Computed values

According to r2SCAN, magnesium manganese oxide (MgMn2O4) (I41/a, no. 88) (remark: not the ground state) has a unit-cell volume of 301.8 Å³ and a number of formula units Z of 4.
At the r2SCAN level, intermetallic Ag5Zn2Al4 (C2/m, no. 12) shows a volume of the unit cell of 363.9 Å³ and a number of atoms in the cell of 22.
At the r2SCAN level, Ti4AuZn5 (C2/m) shows a cell volume (20 atoms) of 309.4 Å³.
At the PBEsol level, cadmium tin oxide (CdSnO3) (R3c, no. 161) shows a cell volume (hexagonal axes) of 372.5 Å³, a number of formula units Z of 6 and a volume per atom of 12.42 Å³.
According to r2SCAN, Co2AuSe4 (Fd-3m) has a volume of the unit cell (56 atoms) of 1058 Å³ and a volume per atom of 18.89 Å³.
At the HSEsol level, Ag4CuCd7In4Se15I (P1, no. 1) shows a volume of the conventional unit cell (32 atoms) of 880.0 Å³ and a volume per atom of 27.50 Å³.
According to HSE06, mercury tantalum oxide (HgTaO3) (C2/m, no. 12) has a unit cell volume of 363.2 Å³ and a number of atoms in the cell of 20.
At the r2SCAN level, rubidium silver germanide (RbAgGe2) (P4/mmm, no. 123) shows a volume of the unit cell (4 atoms) of 193.7 Å³.